At the DFT (r2SCAN) level, monoclinic ordered Sc₂Se₂.₅S₀.₅ (C2/m, no. 12) shows an onset of interband transitions of 1.94 eV, a solar absorptivity of the opaque material of 68 %, a visible light transmittance of a 10 nm film of 42 %, a spectral extent of optical hyperbolicity of 0.00 eV and a mean imaginary part of the interband dielectric function from 800 to 2500 nm of 0.08.

At the DFT (r2SCAN) level, trigonal Be₂H₈NaPu (P3̄, no. 147) shows an onset of interband transitions of 0.45 eV, a solar absorptivity of the opaque material of 88 %, a visible light transmittance of a 10 nm film of 92 %, a spectral extent of optical hyperbolicity of 0.00 eV and a mean imaginary part of the interband dielectric function from 800 to 2500 nm of 2.2.